Calculated properties

r²SCAN run on LaRuSn (space group Pnma, orthorhombic) finished: unit cell volume (12 atoms) = 278.4 Å³
r2SCAN+rVV10 run on Cd2TiTe4 (space group I-4, tetragonal) finished: unit cell volume = 472.4 Å³, number of atoms in the cell = 14, volume per atom = 33.74 Å³
MACE-MPA-0 (machine-learned potential) run on VCrFe (space group P4/nmm) finished: unit cell volume (6 atoms) = 72.81 Å³, volume per atom = 12.13 Å³
vdW-DF-cx run on gamma-titanium monoaluminide finished: unit cell volume (Z = 1) = 31.81 Å³, volume per atom = 15.90 Å³
MACE-MPA-0 (machine-learned potential) run on FeCoNi2 (space group I-4m2, tetragonal) finished: unit cell volume = 89.78 Å³, number of atoms in the cell = 8
r²SCAN run on ZrIrSi (space group Pnma, orthorhombic) finished: unit cell volume (12 atoms) = 192.4 Å³
LDA run on BaCu2GeAs (space group I4mm) finished: unit cell volume (10 atoms) = 186.6 Å³
r2SCAN+rVV10 run on ordered In0.5Al0.5Br2 (space group I41/a, tetragonal) finished: unit cell volume = 783.8 Å³, number of atoms in the cell = 24
HSE06 run on PtFe2 (space group Fm-3m, cubic) finished: unit cell volume = 207.0 Å³, number of formula units Z = 4, volume per atom = 17.25 Å³
PBEsol run on Mo3Zn3N (space group Fd-3m, cubic) finished: unit cell volume (Z = 16) = 1404 Å³
r²SCAN run on dimanganese nitride (space group P42/mnm, tetragonal) finished: unit cell volume = 68.28 Å³, number of atoms in the cell = 6, volume per atom = 11.38 Å³
PBEsol run on Mn4HgPb (space group P-6m2) finished: unit cell volume (6 atoms) = 97.74 Å³, volume per atom = 16.29 Å³